compound  space group  system  functional  Seebeck coefficient at 900 K and a carrier concentration of 1e+18 cm⁻³ [μV/K]  Seebeck coefficient at 900 K and a carrier concentration of 1e+19 cm⁻³ [μV/K]  Seebeck coefficient at 900 K and a carrier concentration of 1e+20 cm⁻³ [μV/K]  Seebeck coefficient at 900 K and a carrier concentration of 1e+21 cm⁻³ [μV/K]
trigonal WMoSe4  #164  free holes  HSE06 with spin–orbit coupling  624  432  237  89
tetragonal double perovskite Sr2ZnWO6  -  n-type conduction  HSE06 with spin–orbit coupling  -825  -627  -428  -232
rhombohedral ScBr3  #148  free holes  r2SCAN with spin–orbit coupling  741  543  346  158
alpha-Bi2O2(SeO3)  -  n-type conduction  r2SCAN with spin–orbit coupling  -684  -486  -289  -101